{"formula": "MgGaAlTe4", "sg": "I-4", "case": "electrons", "xc": "HSE06 with spin–orbit coupling", "Seebeck coefficient at 900 K (doping 1e+18 per cm³) [μV/K]": -532, "Seebeck coefficient at 900 K (doping 1e+19 per cm³) [μV/K]": -338, "Seebeck coefficient at 900 K (doping 1e+20 per cm³) [μV/K]": -174, "Seebeck coefficient at 900 K (doping 1e+21 per cm³) [μV/K]": -87}
{"formula": "RhSn", "sg": "P213", "case": "electrons", "xc": "HSE06 with spin–orbit coupling", "Seebeck coefficient at 900 K (doping 1e+18 per cm³) [μV/K]": 40, "Seebeck coefficient at 900 K (doping 1e+19 per cm³) [μV/K]": 40, "Seebeck coefficient at 900 K (doping 1e+20 per cm³) [μV/K]": 36, "Seebeck coefficient at 900 K (doping 1e+21 per cm³) [μV/K]": -20}